Computed values

According to DFT-r2SCAN, La2Si3O9 in P63/m, no. 176 has a bulk modulus K of 60 GPa.

According to r2SCAN+U, BaCuO2 in Cmcm has a bulk modulus K of 80 GPa. In the lab, BaCuO2 (Im-3m) shows a bulk modulus of 114 GPa.

According to DFT-r2SCAN, CoNi8 in I4/mmm, no. 139 has a bulk modulus K of 223 GPa.

According to r2SCAN+U+rVV10, Fe(CO3)2 in P-3, no. 147 has a bulk modulus K of 42 GPa.

According to r2SCAN+rVV10, C14H15ClO2S in P-1 has a bulk modulus K of 13 GPa.

At the PBE+D3 level, Be3Al2Si6O18 in P6/mcc shows a bulk modulus K of 174 GPa. As measured, it has a bulk modulus of 181 GPa (beryl, 298 K, adiabatic, isotropic average).

At the r2SCAN+U level, Ba3Hf2MoO9 in C2/m, no. 12 shows a bulk modulus K of 171 GPa.

At the r2SCAN+rVV10 level, Ba3Ge5Si in P31m, no. 157 shows a bulk modulus K of 51 GPa.

According to r2SCAN+rVV10, Tl2Sn2S3 in C2/c, no. 15 has a bulk modulus K of 24 GPa.

At the DFT-HSE06 level, Ta8Ge3C in P422 shows a bulk modulus K of 229 GPa.

At the r2SCAN+rVV10 level, BaSi2S5 in Fd-3m shows a bulk modulus K of 36 GPa.

According to r2SCAN+rVV10, HfZr3Bi2Sb2 in P3m1, no. 156 has a bulk modulus K of 97 GPa.

At the DFT-r2SCAN level, D023 zirconium trialuminide in I4/mmm, no. 139 shows a bulk modulus K of 110 GPa.

At the DFT-r2SCAN level, Ba7Sc(BO3)6 in R-3, no. 148 shows a bulk modulus K of 62 GPa.

At the PET-OMAD-S (machine-learned potential) level, SrCu in Pm-3m, no. 221 shows a bulk modulus K of 32 GPa.

At the r2SCAN+rVV10 level, caesium sulfide in Pnma, no. 62 shows a bulk modulus K of 17 GPa. Experiment gives it a bulk modulus of 6.7 GPa.